Formula, Symmetry, Functional, Result, experiment
CuMo3S4, #2, r2SCAN meta-GGA, E_above_hull 24 meV/atom; cohesive energy of the solid 4.78 eV atom⁻¹; D(EF) 0.61 per eV per atom; unrenormalized Sommerfeld coefficient γ0 11.44 mJ/(mol K²); crystal density 5.82 g/cm^3, "CuMo3S4 (rhombohedral Chevrel phase, R-3): density = 5.82 g/cm³"
La3Pd, Cmcm, r2SCAN meta-GGA, E_above_hull 23 meV/atom; cohesive energy of the solid 4.40 eV atom⁻¹; D(EF) 1.24 per eV per atom; unrenormalized Sommerfeld coefficient γ0 11.72 mJ/(mol K²); crystal density 6.79 g/cm^3, -
TaNb2Au, #99, r2SCAN meta-GGA, E_above_hull 62 meV/atom; cohesive energy of the solid 6.13 eV atom⁻¹; D(EF) 0.82 per eV per atom; unrenormalized Sommerfeld coefficient γ0 7.72 mJ/(mol K²); crystal density 13.16 g/cm^3; DFT+SOC formation energy -0.094 eV atom⁻¹, -
La3Y2Rh2, #12, r2SCAN meta-GGA, E_above_hull 53 meV/atom; cohesive energy of the solid 4.92 eV atom⁻¹; D(EF) 0.89 per eV per atom; unrenormalized Sommerfeld coefficient γ0 14.70 mJ/(mol K²); crystal density 6.53 g/cm^3, -
V5IrPt4, #123, r2SCAN meta-GGA, E_above_hull 41 meV/atom; cohesive energy of the solid 5.94 eV atom⁻¹; D(EF) 0.64 per eV per atom; unrenormalized Sommerfeld coefficient γ0 15.0 mJ/(mol K²); crystal density 14.45 g/cm^3; DFT+SOC formation energy -0.620 eV atom⁻¹, -
Ag6Ga2Al3, #166, r2SCAN meta-GGA, E_above_hull 54 meV/atom; cohesive energy of the solid 3.05 eV atom⁻¹; D(EF) 0.30 per eV per atom; unrenormalized Sommerfeld coefficient γ0 7.7 mJ/(mol K²); crystal density 7.85 g/cm^3, -
Ca4PdGe, #15, r2SCAN meta-GGA, E_above_hull 77 meV/atom; cohesive energy of the solid 3.27 eV atom⁻¹; D(EF) 0.49 per eV per atom; unrenormalized Sommerfeld coefficient γ0 6.90 mJ/(mol K²); crystal density 3.20 g/cm^3, -
Y2MnGa3, #194, r2SCAN meta-GGA, E_above_hull 64 meV/atom; cohesive energy of the solid 3.91 eV atom⁻¹; D(EF) 0.57 per eV per atom; unrenormalized Sommerfeld coefficient γ0 7.98 mJ/(mol K²); crystal density 6.30 g/cm^3, -
Y5Zn, #12, r2SCAN meta-GGA, E_above_hull 53 meV/atom; cohesive energy of the solid 3.76 eV atom⁻¹; D(EF) 1.05 per eV per atom; unrenormalized Sommerfeld coefficient γ0 14.82 mJ/(mol K²); crystal density 4.70 g/cm^3, -
SrCoZn2Ga, #123, r2SCAN meta-GGA, E_above_hull 102 meV/atom; cohesive energy of the solid 2.67 eV atom⁻¹; D(EF) 0.32 per eV per atom; unrenormalized Sommerfeld coefficient γ0 3.75 mJ/(mol K²); crystal density 5.82 g/cm^3, -
NiCu, #62, r2SCAN meta-GGA, E_above_hull 79 meV/atom; cohesive energy of the solid 4.19 eV atom⁻¹; D(EF) 1.20 per eV per atom; unrenormalized Sommerfeld coefficient γ0 5.66 mJ/(mol K²); crystal density 9.27 g/cm^3, -
MgRu2Ge2, #127, r2SCAN meta-GGA, E_above_hull 79 meV/atom; cohesive energy of the solid 4.66 eV atom⁻¹; D(EF) 0.35 per eV per atom; unrenormalized Sommerfeld coefficient γ0 4.10 mJ/(mol K²); crystal density 8.31 g/cm^3, -
La3Co2Ga9, #71, r2SCAN meta-GGA, E_above_hull 90 meV/atom; cohesive energy of the solid 3.86 eV atom⁻¹; D(EF) 0.26 per eV per atom; unrenormalized Sommerfeld coefficient γ0 8.5 mJ/(mol K²); crystal density 7.24 g/cm^3, -
VAgAu6, P4/mmm, r2SCAN meta-GGA, E_above_hull 54 meV/atom; cohesive energy of the solid 3.55 eV atom⁻¹; D(EF) 0.64 per eV per atom; unrenormalized Sommerfeld coefficient γ0 12.00 mJ/(mol K²); crystal density 16.12 g/cm^3; DFT+SOC formation energy -0.052 eV atom⁻¹, -
YCuPH, #129, r2SCAN meta-GGA, E_above_hull 0.0 meV/atom; cohesive energy of the solid 4.38 eV atom⁻¹; D(EF) 0.03 per eV per atom; unrenormalized Sommerfeld coefficient γ0 0.28 mJ/(mol K²); crystal density 5.54 g/cm^3, -
FeTa2S4, #164, r2SCAN+rVV10, E_above_hull 87 meV/atom; cohesive energy of the solid 5.88 eV atom⁻¹; D(EF) 0.30 per eV per atom; unrenormalized Sommerfeld coefficient γ0 4.97 mJ/(mol K²); crystal density 7.73 g/cm^3; DFT+SOC formation energy -1.031 eV atom⁻¹, -
MgNi2O4, #59, r2SCAN+U, E_above_hull 105 meV/atom; D(EF) 0.03 per eV per atom; unrenormalized Sommerfeld coefficient γ0 0.49 mJ/(mol K²); crystal density 4.89 g/cm^3, -
Ca2Mo2Si2C, #12, r2SCAN meta-GGA, E_above_hull 79 meV/atom; cohesive energy of the solid 4.97 eV atom⁻¹; D(EF) 0.43 per eV per atom; unrenormalized Sommerfeld coefficient γ0 7.14 mJ/(mol K²); crystal density 4.43 g/cm^3, -
Pt3GaB, #11, r2SCAN meta-GGA, E_above_hull 97 meV/atom; cohesive energy of the solid 5.57 eV atom⁻¹; D(EF) 0.23 per eV per atom; unrenormalized Sommerfeld coefficient γ0 2.70 mJ/(mol K²); crystal density 15.67 g/cm^3; DFT+SOC formation energy -0.319 eV atom⁻¹, -
MnRu2Ir5, #139, r2SCAN meta-GGA, E_above_hull 14 meV/atom; cohesive energy of the solid 6.57 eV atom⁻¹; D(EF) 0.78 per eV per atom; unrenormalized Sommerfeld coefficient γ0 14.80 mJ/(mol K²); crystal density 18.18 g/cm^3; DFT+SOC formation energy -0.145 eV atom⁻¹, -
La3Ni2Au2, #12, r2SCAN meta-GGA, E_above_hull 0.0 meV/atom; cohesive energy of the solid 4.63 eV atom⁻¹; D(EF) 0.68 per eV per atom; unrenormalized Sommerfeld coefficient γ0 11.27 mJ/(mol K²); crystal density 9.19 g/cm^3; DFT+SOC formation energy -0.653 eV atom⁻¹, -
Ca3Ag3Au, R-3, r2SCAN meta-GGA, E_above_hull 42 meV/atom; cohesive energy of the solid 3.02 eV atom⁻¹; D(EF) 0.39 per eV per atom; unrenormalized Sommerfeld coefficient γ0 6.44 mJ/(mol K²); crystal density 6.26 g/cm^3; DFT+SOC formation energy -0.411 eV atom⁻¹, -
SrBiAs, P21/m, r2SCAN+rVV10, E_above_hull 39 meV/atom; cohesive energy of the solid 3.34 eV atom⁻¹; D(EF) 0.35 per eV per atom; unrenormalized Sommerfeld coefficient γ0 2.49 mJ/(mol K²); crystal density 6.83 g/cm^3; DFT+SOC formation energy -0.831 eV atom⁻¹, -
Mg3Rh4Sb, R-3m, r2SCAN meta-GGA, E_above_hull 14 meV/atom; cohesive energy of the solid 4.32 eV atom⁻¹; D(EF) 0.22 per eV per atom; unrenormalized Sommerfeld coefficient γ0 4.24 mJ/(mol K²); crystal density 8.32 g/cm^3; DFT+SOC formation energy -0.630 eV atom⁻¹, -
Ru2PdAl3, Cmmm, r2SCAN meta-GGA, E_above_hull 0.0 meV/atom; cohesive energy of the solid 5.46 eV atom⁻¹; D(EF) 0.19 per eV per atom; unrenormalized Sommerfeld coefficient γ0 2.76 mJ/(mol K²); crystal density 8.02 g/cm^3, -
NbMnRuSi, #216, r2SCAN meta-GGA, E_above_hull 129 meV/atom; cohesive energy of the solid 5.59 eV atom⁻¹; D(EF) 0.06 per eV per atom; unrenormalized Sommerfeld coefficient γ0 0.52 mJ/(mol K²); crystal density 8.65 g/cm^3, -
CaAu2ZnAl, #119, r2SCAN meta-GGA, E_above_hull 13 meV/atom; cohesive energy of the solid 3.41 eV atom⁻¹; D(EF) 0.46 per eV per atom; unrenormalized Sommerfeld coefficient γ0 5.40 mJ/(mol K²); crystal density 8.70 g/cm^3; DFT+SOC formation energy -0.635 eV atom⁻¹, -
Bi3ScO7, C2221, r2SCAN meta-GGA, E_above_hull 91 meV/atom; cohesive energy of the solid 4.48 eV atom⁻¹; D(EF) 0.07 per eV per atom; unrenormalized Sommerfeld coefficient γ0 1.8 mJ/(mol K²); crystal density 8.35 g/cm^3; DFT+SOC formation energy -1.552 eV atom⁻¹, -
LaNiSi2, #65, r2SCAN meta-GGA, E_above_hull 69 meV/atom; cohesive energy of the solid 5.24 eV atom⁻¹; D(EF) 0.47 per eV per atom; unrenormalized Sommerfeld coefficient γ0 4.44 mJ/(mol K²); crystal density 5.82 g/cm^3, -
La3Au4Sn2, C2/m, r2SCAN meta-GGA, E_above_hull 15 meV/atom; cohesive energy of the solid 4.47 eV atom⁻¹; D(EF) 0.27 per eV per atom; unrenormalized Sommerfeld coefficient γ0 5.67 mJ/(mol K²); crystal density 10.43 g/cm^3; DFT+SOC formation energy -0.934 eV atom⁻¹, -
Mg4In, #74, r2SCAN meta-GGA, E_above_hull 63 meV/atom; cohesive energy of the solid 1.87 eV atom⁻¹; D(EF) 0.37 per eV per atom; unrenormalized Sommerfeld coefficient γ0 4.40 mJ/(mol K²); crystal density 3.13 g/cm^3, -
La2Co3, #164, r2SCAN+rVV10, E_above_hull 37 meV/atom; cohesive energy of the solid 4.69 eV atom⁻¹; D(EF) 0.68 per eV per atom; unrenormalized Sommerfeld coefficient γ0 8.00 mJ/(mol K²); crystal density 6.64 g/cm^3, -